Calculated properties

| Crystal | Space group | Theory | Result |
|---|---|---|---|
| Y8Ge3Te4Se | No. 166 | r²SCAN+rVV10 | imaginary part of the interband dielectric function at 3 eV 7.2; imaginary part of the interband dielectric function at 5 eV 9.9 |
| Sr8Pt2Au3 | Cmmm | r2SCAN meta-GGA | imaginary part of the interband dielectric function at 0.5 eV 61; imaginary part of the interband dielectric function at 0.75 eV 38; imaginary part of the interband dielectric function at 1 eV 25; imaginary part of the interband dielectric function at 1.25 eV 25; imaginary part of the interband dielectric function at 1.5 eV 20; imaginary part of the interband dielectric function at 2 eV 7.7 |
| Sc3N2 | No. 164 | r2SCAN meta-GGA | imaginary part of the interband dielectric function at 3 eV 3.9; imaginary part of the interband dielectric function at 5 eV 7.7 |
| Al8Mg3Ba3 | No. 71 | r2SCAN meta-GGA | imaginary part of the interband dielectric function at 0.5 eV 42; imaginary part of the interband dielectric function at 0.75 eV 36; imaginary part of the interband dielectric function at 1 eV 25; imaginary part of the interband dielectric function at 1.25 eV 32; imaginary part of the interband dielectric function at 1.5 eV 31; imaginary part of the interband dielectric function at 2 eV 27 |
| Al7AuLa2 | No. 115 | r2SCAN meta-GGA | imaginary part of the interband dielectric function at 0.5 eV 79; imaginary part of the interband dielectric function at 0.75 eV 58; imaginary part of the interband dielectric function at 1 eV 44; imaginary part of the interband dielectric function at 1.25 eV 40; imaginary part of the interband dielectric function at 1.5 eV 36; imaginary part of the interband dielectric function at 2 eV 30 |
| NiTi3O | No. 63 | r2SCAN meta-GGA | imaginary part of the interband dielectric function at 0.5 eV 56; imaginary part of the interband dielectric function at 0.75 eV 42; imaginary part of the interband dielectric function at 1 eV 30; imaginary part of the interband dielectric function at 1.25 eV 34; imaginary part of the interband dielectric function at 1.5 eV 30; imaginary part of the interband dielectric function at 2 eV 21 |
| Ga3Pt2Ti3 | No. 189 | r2SCAN meta-GGA | imaginary part of the interband dielectric function at 0.5 eV 56; imaginary part of the interband dielectric function at 0.75 eV 56; imaginary part of the interband dielectric function at 1 eV 69; imaginary part of the interband dielectric function at 1.25 eV 40; imaginary part of the interband dielectric function at 1.5 eV 32; imaginary part of the interband dielectric function at 2 eV 23 |
| GaNi2Y2 | No. 15 | r2SCAN meta-GGA | imaginary part of the interband dielectric function at 0.5 eV 76; imaginary part of the interband dielectric function at 0.75 eV 52; imaginary part of the interband dielectric function at 1 eV 40; imaginary part of the interband dielectric function at 1.25 eV 31; imaginary part of the interband dielectric function at 1.5 eV 26; imaginary part of the interband dielectric function at 2 eV 18 |
| GaPtPdSc | No. 216 | r2SCAN meta-GGA | imaginary part of the interband dielectric function at 3 eV 8.0; imaginary part of the interband dielectric function at 5 eV 9.3 |
| SrCa2Au4 | Immm | r2SCAN meta-GGA | imaginary part of the interband dielectric function at 3 eV 6.1; imaginary part of the interband dielectric function at 5 eV 4.5 |
| Y3Pt7Ga4 | C2/m | r2SCAN meta-GGA | imaginary part of the interband dielectric function at 3 eV 15; imaginary part of the interband dielectric function at 5 eV 6.5 |
| Y3CBi | Cmmm | r2SCAN meta-GGA | imaginary part of the interband dielectric function at 3 eV 12; imaginary part of the interband dielectric function at 5 eV 7.8 |
| RuLa2Se | No. 99 | r²SCAN+rVV10 | imaginary part of the interband dielectric function at 0.5 eV 26; imaginary part of the interband dielectric function at 0.75 eV 23; imaginary part of the interband dielectric function at 1 eV 22; imaginary part of the interband dielectric function at 1.25 eV 23; imaginary part of the interband dielectric function at 1.5 eV 20; imaginary part of the interband dielectric function at 2 eV 11 |
| WB2 (tungsten diboride) | No. 59 | r2SCAN meta-GGA | imaginary part of the interband dielectric function at 3 eV 16; imaginary part of the interband dielectric function at 5 eV 13 |
| ordered LaSe0.5S0.5 | No. 59 | r²SCAN+rVV10 | imaginary part of the interband dielectric function at 0.5 eV 24; imaginary part of the interband dielectric function at 0.75 eV 8.7; imaginary part of the interband dielectric function at 1 eV 4.3; imaginary part of the interband dielectric function at 1.25 eV 2.7; imaginary part of the interband dielectric function at 1.5 eV 2.4; imaginary part of the interband dielectric function at 2 eV 1.8 |
| Ru2TiSc | No. 123 | r2SCAN meta-GGA | imaginary part of the interband dielectric function at 3 eV 22; imaginary part of the interband dielectric function at 5 eV 16 |
| Pt2RhNi | No. 123 | r2SCAN meta-GGA | imaginary part of the interband dielectric function at 0.5 eV 102; imaginary part of the interband dielectric function at 0.75 eV 61; imaginary part of the interband dielectric function at 1 eV 46; imaginary part of the interband dielectric function at 1.25 eV 43; imaginary part of the interband dielectric function at 1.5 eV 35; imaginary part of the interband dielectric function at 2 eV 26 |
| VNbTa2 | No. 123 | r2SCAN meta-GGA | imaginary part of the interband dielectric function at 3 eV 18; imaginary part of the interband dielectric function at 5 eV 16 |
| MgVB3 | Cmcm | r2SCAN meta-GGA | imaginary part of the interband dielectric function at 0.5 eV 20; imaginary part of the interband dielectric function at 0.75 eV 18; imaginary part of the interband dielectric function at 1 eV 22; imaginary part of the interband dielectric function at 1.25 eV 26; imaginary part of the interband dielectric function at 1.5 eV 26; imaginary part of the interband dielectric function at 2 eV 22 |
| SnTl2Ce | No. 123 | r2SCAN meta-GGA | imaginary part of the interband dielectric function at 0.5 eV 97; imaginary part of the interband dielectric function at 0.75 eV 67; imaginary part of the interband dielectric function at 1 eV 45; imaginary part of the interband dielectric function at 1.25 eV 35; imaginary part of the interband dielectric function at 1.5 eV 29; imaginary part of the interband dielectric function at 2 eV 19 |
| HgSc3O | No. 221 | r2SCAN meta-GGA | imaginary part of the interband dielectric function at 0.5 eV 0.82; imaginary part of the interband dielectric function at 0.75 eV 3.8; imaginary part of the interband dielectric function at 1 eV 15; imaginary part of the interband dielectric function at 1.25 eV 17; imaginary part of the interband dielectric function at 1.5 eV 19; imaginary part of the interband dielectric function at 2 eV 32 |
| Al2Pd3 | No. 139 | r2SCAN meta-GGA | imaginary part of the interband dielectric function at 0.5 eV 56; imaginary part of the interband dielectric function at 0.75 eV 20; imaginary part of the interband dielectric function at 1 eV 18; imaginary part of the interband dielectric function at 1.25 eV 13; imaginary part of the interband dielectric function at 1.5 eV 9.7; imaginary part of the interband dielectric function at 2 eV 6.3 |
| Ga2Ir4NiFe | No. 123 | r2SCAN meta-GGA | imaginary part of the interband dielectric function at 0.5 eV 9.6; imaginary part of the interband dielectric function at 0.75 eV 14; imaginary part of the interband dielectric function at 1 eV 16; imaginary part of the interband dielectric function at 1.25 eV 22; imaginary part of the interband dielectric function at 1.5 eV 26; imaginary part of the interband dielectric function at 2 eV 27 |
| Zn6YCa2 | No. 191 | r2SCAN meta-GGA | imaginary part of the interband dielectric function at 3 eV 3.7; imaginary part of the interband dielectric function at 5 eV 6.7 |